First-principles data

Fe2Al [C2/m, monoclinic] by DFT (r2SCAN) → aluminum electric field gradient (Vzz) -1.24 ×10²¹ V/m², η of the EFG at Al 0.02, Al quadrupolar coupling constant CQ (absolute value) 4.40 MHz, maximum aluminum nuclear quadrupole resonance (NQR) frequency 1.32 MHz
K2In2B2P4O16(OH)2 [P-1] by DFT (r2SCAN) → boron electric field gradient (Vzz) 0.28 ×10²¹ V/m², η of the EFG at B 0.44, B quadrupolar coupling constant CQ (absolute value) 0.278 MHz, maximum boron nuclear quadrupole resonance (NQR) frequency 0.143 MHz
CaCoGa2 [Cmcm] by DFT (r2SCAN) → calcium electric field gradient (Vzz) -2.70 ×10²¹ V/m², η of the EFG at Ca 0.77, Ca quadrupolar coupling constant CQ (absolute value) 2.66 MHz, maximum calcium nuclear quadrupole resonance (NQR) frequency 0.533 MHz, cobalt electric field gradient (Vzz) 2.23 ×10²¹ V/m², η of the EFG at Co 0.68
SrSn4Te6 [P1, triclinic] by r²SCAN+rVV10 → strontium electric field gradient (Vzz) 4.23 ×10²¹ V/m², η of the EFG at Sr 0.43, Sr quadrupolar coupling constant CQ (absolute value) 31.2 MHz, maximum strontium nuclear quadrupole resonance (NQR) frequency 5.13 MHz